{"formula": "Zr2TaVGe2", "sg": "Immm", "xc": "r²SCAN", "unit cell volume (12 atoms) [Å³]": 212.3, "volume per atom [Å³]": 17.69}
{"formula": "Zr3N4", "sg": "No. 227", "xc": "PBE0", "unit cell volume [Å³]": 754.8, "number of atoms in the cell": 56}
{"formula": "Ag3ReI2Br6", "sg": "C2/m", "xc": "r²SCAN+rVV10", "volume of the unit cell (24 atoms) [Å³]": 684.0}
{"formula": "Ga4As3N", "sg": "No. 215", "xc": "GGA-PBEsol", "cell volume V [Å³]": 154.9, "number of formula units Z": 1}
{"formula": "Pt7Au", "sg": "No. 225", "xc": "PET-OMat-S (machine-learned potential)", "unit cell volume (Z = 4) [Å³]": 506.8, "volume per atom [Å³]": 15.84}
{"formula": "K2CuAuBr6", "sg": "No. 139", "xc": "GGA-PBEsol", "cell volume V [Å³]": 590.4, "number of atoms in the cell": 20}
{"formula": "Rb2NiFeO4", "sg": "No. 17", "xc": "r²SCAN+U", "unit cell volume [Å³]": 264.2, "number of atoms in the cell": 16, "volume per atom [Å³]": 16.51}
{"formula": "Li8Ti9C79", "sg": "No. 65", "xc": "r²SCAN", "volume of the conventional unit cell (192 atoms) [Å³]": 1847}
{"formula": "CuAgAl2STe3", "sg": "P1", "xc": "LDA", "conventional cell volume [Å³]": 201.3, "number of formula units Z": 1}
{"formula": "Li4BaBiSb", "sg": "No. 10", "xc": "PET-OMAD-S+D3(BJ) (machine-learned potential)", "unit-cell volume [Å³]": 320.8, "number of formula units Z": 2, "volume per atom [Å³]": 22.91}
{"formula": "TiPt2", "sg": "No. 71", "xc": "HSE", "volume of the unit cell [Å³]": 90.79, "number of formula units Z": 2, "volume per atom [Å³]": 15.13}
{"formula": "CaPt5", "sg": "No. 191", "xc": "GGA-PBEsol", "cell volume V (Z = 1) [Å³]": 107.0}
{"formula": "CsCl-type PbTe", "xc": "r²SCAN", "unit cell volume (2 atoms) [Å³]": 63.43, "volume per atom [Å³]": 31.71}
{"formula": "LuOF", "sg": "No. 14", "xc": "r²SCAN", "unit cell volume [Å³]": 159.6, "number of formula units Z": 4}
{"formula": "rock-salt BaTe", "sg": "No. 225", "xc": "GGA-PBEsol", "volume of the unit cell (8 atoms) [Å³]": 334.7}
{"formula": "SmCuGe", "sg": "No. 194", "xc": "r²SCAN", "cell volume (Z = 2) [Å³]": 120.4, "volume per atom [Å³]": 20.07}
{"formula": "Ti4Cr2Zn3C3", "sg": "No. 15", "xc": "r²SCAN", "cell volume (48 atoms) [Å³]": 608.6}
{"formula": "CaI2", "sg": "No. 166", "xc": "PET-OMat-S+D3(BJ) (machine-learned potential)", "unit-cell volume (hexagonal axes, Z = 3) [Å³]": 356.3}
{"formula": "BaNdPt4", "sg": "No. 216", "xc": "optPBE-vdW", "conventional cell volume (Z = 4) [Å³]": 503.8, "volume per atom [Å³]": 20.99}
{"formula": "TaVSe8", "sg": "No. 89", "xc": "GGA-PBE", "volume of the unit cell [Å³]": 224.7, "number of formula units Z": 1}
{"formula": "Ca5Pa3N8", "sg": "No. 166", "xc": "r²SCAN", "volume of the unit cell (hexagonal axes) [Å³]": 736.3, "number of atoms in the cell": 48}
{"formula": "In2Al2PSb3", "sg": "No. 156", "xc": "PET-MAD-S 1.6 (machine-learned potential)", "volume of the conventional unit cell (8 atoms) [Å³]": 237.9}
{"formula": "monoclinic B2S3", "xc": "B3LYP", "remark": "it relaxed far from the starting structure", "cell volume [Å³]": 1939, "number of atoms in the cell": 40}
{"formula": "Mn3O4F2", "sg": "No. 14", "xc": "r²SCAN+U", "unit cell volume [Å³]": 378.7, "number of atoms in the cell": 36, "volume per atom [Å³]": 10.52}